Simulation summary

Task: estimate the PET-OMat, harmonic (on a structure that the potential relaxed and DFT didn't) result for the sodium aluminum chromium fluoride NaAlCrF6 (No. 7) (element: Cr).
Answer: ratio of the lowest phonon gap's upper edge to its lower (1 if there is no gap) by a learned potential 1.03, zero-point energy by a learned potential 54.4 meV per atom, vibrational entropy at 298 K by a learned potential 203.4 J/(mol K), harmonic heat capacity at 298 K by a learned potential 186.3 J/(mol K) and mean frequency of Cr's vibrations by a learned potential 210 cm⁻¹

Q: What does PET-OMAD-S (machine-learned potential) give for geikielite (magnesium titanium trioxide) (MgTiO3) (at 7.5 GPa)?
A: The lowest optical phonon at the zone centre (negative if imaginary) is 224.0 cm⁻¹, the mean linear thermal expansion coefficient at 300 K is 7.271 10⁻⁶/K, the mean Grüneisen parameter at 300 K is 1.417, the heat capacity at constant pressure at 300 K is 90.55 J/(mol K) and the entropy at 298.15 K is 71.25 J/(mol K).
In experiments on MgTiO3 (R-3) at ambient pressure, the linear thermal expansion coefficient is 9.2 10⁻⁶/K (313 to 673 K, commercial dielectric ceramic grade), the heat capacity is 91.5 J/(mol K) (298 K) and the standard entropy is 74.52 J/(mol K) (298 K).

Q: What does PET-OMAD-S (machine-learned potential) give for ordered BeSe0.5S0.5 (No. 115)?
A: The mean linear thermal expansion coefficient at 300 K is 6.765 10⁻⁶/K, the mean Grüneisen parameter at 300 K is 0.834, the heat capacity at constant pressure at 300 K is 38.22 J/(mol K) and the entropy at 298.15 K is 37.28 J/(mol K).

Task: estimate the PBEsol+DMFT at 600 K with a fixed double counting result for C15 V2Ta (No. 227) (double counting: fixed, kelvin: 600).
Answer: magnetic ions' share of the states at the poorer edge of the gap by DMFT, taken as 0 if there is no gap or a wide band sets it 0.0 % and electronic heat capacity coefficient by DMFT 16.8 mJ/(mol K²)